Calculated properties

Crystal  Space group  Theory  Result
FeSc2Si2  C2/m, no. 12  r2SCAN meta-GGA  unit-cell volume (Z = 4) 329.2 Å³
AlTa4W5  P4/mmm, no. 123  HSE06 hybrid DFT  unit-cell volume 164.9 Å³; number of atoms in the cell 10
BaC2MgO6  R-3c, no. 167  MACE-MPA-0 (machine-learned potential)  unit-cell volume (hexagonal axes, Z = 6) 769.9 Å³; volume per atom 12.83 Å³
GeSi  P-6m2, no. 187  DFT (PBE)  unit-cell volume 87.78 Å³; number of formula units Z 2
Cu  -  EAM (force field)  unit-cell volume 47.24 Å³; number of atoms in the cell 4; volume per atom 11.81 Å³
Au3BaGe  I4mm, no. 107  r2SCAN meta-GGA  unit-cell volume (Z = 2) 234.6 Å³
Hf2N5NbTi2  R-3m, no. 166  PET-MAD-S 1.6 (machine-learned potential)  unit-cell volume (hexagonal axes) 320.3 Å³; number of atoms in the cell 30
BaH3KPd  P63/mmc, no. 194  DFT (PBE)  unit-cell volume (12 atoms) 227.3 Å³
LaYRe2CSi2  Cm  DFT (PBEsol)  unit-cell volume 246.5 Å³; number of atoms in the cell 14; volume per atom 17.61 Å³
PdS3Sn  Pbam, no. 55  r2SCAN+rVV10  unit-cell volume 477.2 Å³; number of atoms in the cell 20
Al4FeNi2  I4/mmm, no. 139  DFT (PBEsol)  unit-cell volume 182.4 Å³; number of formula units Z 2
AlAs3Ga2In3Sb3  P31m, no. 157  vdW-DF2  unit-cell volume 395.3 Å³; number of atoms in the cell 12
TiNbCN  P4/mmm  DFT (PBEsol)  unit-cell volume 40.93 Å³; number of atoms in the cell 4
Ag2CuSi  P4/mmm, no. 123  MACE-MPA-0 (machine-learned potential)  unit-cell volume (4 atoms) 62.21 Å³
PtIn2  I4/mcm  MACE-MPA-0 (machine-learned potential)  unit-cell volume (Z = 4) 251.8 Å³; volume per atom 20.98 Å³
Sr3PtAs2  R-3c  HSE06 hybrid DFT  unit-cell volume (hexagonal axes, Z = 6) 1093 Å³
Ca4SSe3  R-3m  r2SCAN meta-GGA  unit-cell volume (hexagonal axes) 611.0 Å³; number of atoms in the cell 24
B12Hg2Ta3Ti4  P-3m1, no. 164  DFT-LDA  unit-cell volume (21 atoms) 208.5 Å³
AlCu2Mo  Cmmm, no. 65  r2SCAN meta-GGA  unit-cell volume 104.6 Å³; number of atoms in the cell 8
BeI4Zn  I222, no. 23  r2SCAN+rVV10  unit-cell volume (Z = 2) 432.1 Å³; volume per atom 36.01 Å³
Se3W  Pm-3m, no. 221  DFT (PBE)  unit-cell volume 121.4 Å³; number of atoms in the cell 4
CGaTaW  P63mc, no. 186  r2SCAN meta-GGA  unit-cell volume 109.8 Å³; number of atoms in the cell 8
Nb2TcH  I4/mcm  r2SCAN meta-GGA  unit-cell volume 218.9 Å³; number of atoms in the cell 16
K2Np2PaSe6  C2/m, no. 12  r2SCAN+rVV10  unit-cell volume 716.1 Å³; number of atoms in the cell 22
C14H18N6  P-1, no. 2  r2SCAN+rVV10  unit-cell volume (38 atoms) 304.4 Å³
Al5Mg  P-62m, no. 189  PET-OMat-S (machine-learned potential)  unit-cell volume 105.0 Å³; number of formula units Z 1; volume per atom 17.50 Å³
AlCsO4Si  P1, no. 1  SevenNet-l3i5 (machine-learned potential)  unit-cell volume (28 atoms) 474.4 Å³
AgCdCsO2  C2/m, no. 12  MACE-MPA-0 (machine-learned potential)  unit-cell volume (20 atoms) 459.1 Å³
Al8CaCsLaMg8N16Sr  I-4, no. 82  r2SCAN meta-GGA  unit-cell volume (Z = 2) 900.7 Å³
S  P3221, no. 154  PET-OMAD-S+D3(BJ) (machine-learned potential)  unit-cell volume 60.88 Å³; number of atoms in the cell 3
matlockite-type BaFBr  P4/nmm  DFT-LDA  unit-cell volume 141.7 Å³; number of atoms in the cell 6
Au5Ni3  P4mm, no. 99  DFT (PBE)  unit-cell volume (Z = 1) 122.3 Å³